BaMnO2Se (space group Cmcm)
functional: r²SCAN
splitting between the top valence band and the next same-spin band: 0.00 eV